DFT results

G0W0@HSE06 gives GeSiH2 in P2_13, No. 198 (start: HSE06) a minimum direct G0W0 band gap (HSE06 starting point) of 4.43 eV and an Eg^dir − Eg (HSE06+G0W0) of 0.07 eV.